Calculated properties

## BCoNb in Cmcm
r2SCAN results
largest atomic magnetic moment: 1.49 μ_B
volume magnetization μ<sub>0M</sub>: 0.45 T
unsigned degree of spin polarisation at E<sub>F</sub>: 53 %
FM stabilisation energy against the most favourable competing order: 11 meV per magnetic atom